DFT results

According to PET-OMAD-S (machine-learned potential), Pb2Be2MgS5 (space group C2/m) has a cell volume of 461.2 Å³, a number of formula units Z of 2 and a volume per atom of 23.06 Å³.
According to PBEsol, monoclinic TaNb<sub>3</sub>B<sub>4</sub> (space group Cm) has a cell volume of 179.0 Å³ and a number of formula units Z of 2.
According to PBE, InN (space group F-43m) has a cell volume of 128.1 Å³ and a number of formula units Z of 4.
At the r²SCAN level, defect chalcopyrite ZnAl<sub>2</sub>Se<sub>4</sub> shows a cell volume of 338.6 Å³ and a number of formula units Z of 2.